Task: estimate the r2SCAN+rVV10 result for C8H11N3O4Zn (P-1, no. 2).
Answer: N 2p electron count per atom (filled states) 3.9, VBM-referenced center of mass of the occupied N 2p partial DOS -4.62 eV, H 1s electron count per atom (filled states) 0.6 and VBM-referenced center of mass of the occupied H 1s partial DOS -5.53 eV